Computed values

SrV(BO3)2 (10-1) surface (P-1), top layer O, then half a plane of Sr and B / r2SCAN+U / E_surf: 0.76 J/m²
NiCu3 (11-20) surface (R-3m), thickness t = 6.2 Å / EAM (force field) / E_surf: 2.43 J/m²
Dy3Mn2Co7 (R-3m), (01-15) surface / r²SCAN / E_surf: 1.82 J/m²
Sm2Co15Ga2 (01-12) surface (R-3m) / r²SCAN / E_surf: 1.95 J/m²